DFT results

Within r2SCAN, full-Heusler TiMn2Si is found to have a nearest neighbours (Mn–Si) of 2.49 Å and a nearest neighbours (Mn–Ti) of 2.49 Å.
GaRbCs2F6 [R-3] was studied in PBEsol, where its lowest optical phonon at the zone centre (negative if imaginary) equals 23.66 cm⁻¹, its mean electronic relative permittivity equals 2.338, its long-wavelength refractive index (mean over directions) equals 1.529 and its birefringence (extraordinary less ordinary index) equals 0.000.
RbNaNpCl5 [C2/c] was studied in r²SCAN+U, where its nearest neighbours (Na–Cl) equals 2.65 Å, its nearest neighbours (Np–Cl) equals 2.74 Å and its nearest neighbours (Rb–Cl) equals 3.29 Å.
Within r²SCAN+rVV10, Bi5O7Br [Cmce] is found to have an electron mass (along c) of 0.64 m_e, an electron mass (along a) of 1.1 m_e and an electron mass (along b) of 1.6 m_e.
Tl2LiBr3 [Pnma] was studied in r²SCAN+rVV10, where its nearest neighbours (Li–Br) equals 2.51 Å and its nearest neighbours (Tl–Br) equals 3.21 Å.
Within r2SCAN, Sn8Mg3Ba3 [Immm] is found to have an electrons per atom (filled shells, Ba 5p) of 6.0, a band centre from the Fermi level (filled shells, Ba 5p) of -14.18 eV, an electrons per atom (filled shells, Sn 5s) of 1.6, a band centre from the Fermi level (filled shells, Sn 5s) of -7.27 eV, an electrons per atom (filled shells, Sn 5p) of 3.2 and a band centre from the Fermi level (filled shells, Sn 5p) of -2.49 eV.
MgZnTe2 [I-42d] (+1% biaxial strain in the (110) plane, other dimensions held) was studied in HSE06, where its calculated smallest direct gap equals 2.570 eV, its energy relative to the unstrained cell equals 1.860 meV/atom and its mean in-plane stress, positive in tension equals 0.932 GPa.
A missing C atom in C9H6CrO3 [P2_1/m] (Wyckoff position 4f (0.11, 0.12, 0.74), chemical potentials set by the host's decomposition products) was studied in r²SCAN+rVV10 with HSE06 band edges (remark: further charges may be stable), where its formation energy with Fermi level at valence band top (charge 0) equals 0.83 eV.